Simulation summary

r²SCAN run on CsBaBiWO6 (F-43m, cubic) finished: ρ = 7.96 g/cm^3, signed distance to the hull of all other phases (positive above) = 104 meV per atom, atomisation energy per atom = 5.23 eV/atom